First-principles data

According to r2SCAN, intermetallic TiV2Ru3 (P4/mmm, No. 123) has an energy of formation of -0.5 eV/atom.
At the r2SCAN+rVV10 level, the cesium antimonide Cs2Sb (Pnma, No. 62) shows an energy of formation of -0.6 eV/atom.
According to AM05, intermetallic Cu4AgAl5 (P4/mmm, No. 123) has an energy of formation of -0.1 eV/atom.
According to r2SCAN, Mg2Si2AsP3 (C2, No. 5) has an energy of formation of -0.5 eV/atom.
At the r2SCAN level, intermetallic MnPd4Au4 (I4/mmm, No. 139) shows an energy of formation of -0.2 eV/atom.
At the r2SCAN+rVV10 level, Sn6S2Se3Te (P2/m, No. 10) shows an energy of formation of -0.4 eV/atom.
Experiment gives BeS (F-43m) a formation enthalpy of -56.1 kcal/mol (sphalerite, powder). At the PET-MAD (a learned potential that was trained on r2SCAN), at its own relaxed structure and not DFT's level, zinc-blende BeS (F-43m, No. 216) shows an energy of formation of -1.2 eV/atom.
According to PBEsol, intermetallic ScInSn (Cmcm, No. 63) has an energy of formation of -0.5 eV/atom.
According to r2SCAN+rVV10, the chromium titanium sulfide CrTiS4 (P2/m, No. 10) has an energy of formation of -1.1 eV/atom.
At the r2SCAN+rVV10 level, the magnesium cadmium zinc selenide MgCdZnSe3 (R3m, No. 160) shows an energy of formation of -1.0 eV/atom.
At the r2SCAN+rVV10 level, the cesium uranium plutonium sulfide Cs4U3PuS8 (R-3m, No. 166) shows an energy of formation of -1.8 eV/atom.
At the PBEsol level, Ag2LaRh (Cmcm) shows an energy of formation of -0.3 eV/atom.
At the r2SCAN level, LaPd4Ga (Cmmm) shows an energy of formation of -0.8 eV/atom.
According to PBEsol, Sc2Se2Te (Immm, No. 71) has an energy of formation of -1.5 eV/atom.
According to r2SCAN+D4, the rubidium magnesium bismuth arsenide Rb4Mg4BiAs3 (I4mm, No. 107) (remark: doubtful: it includes the strain energy of another functional's geometry) has an energy of formation of -0.7 eV/atom.
As measured, V2N (P-31m) has a formation enthalpy of -0.9138 eV/atom (298 K). At the optB88-vdW level, the vanadium nitride V2N (I4_1/amd, No. 141) (remark: doubtful: it includes the strain energy of another functional's geometry) shows an energy of formation of -1.0 eV/atom.
At the LDA level, YN2 (Fm-3m) shows an energy of formation of 0.0 eV/atom.
According to r2SCAN+U+rVV10, spinel ZnCo2O4 has an energy of formation of -1.4 eV/atom.
At the r2SCAN level, Sm2Mn3Cu9P7 (P-6) shows an energy of formation of -0.6 eV/atom.
At the r2SCAN level, Au8In2Bi (P-1) shows an energy of formation of -0.1 eV/atom.
At the r2SCAN level, YCuMgO3 (R3m) shows an energy of formation of -2.7 eV/atom.
At the r2SCAN level, the technetium aluminum germanide TcAlGe (I4/mmm, No. 139) shows an energy of formation of -0.1 eV/atom.
According to r2SCAN, cubic K2SiH6 (Fm-3m) has an energy of formation of -0.3 eV/atom.
At the r2SCAN+rVV10 level, K3LiU3S8 (R-3m) shows an energy of formation of -1.7 eV/atom.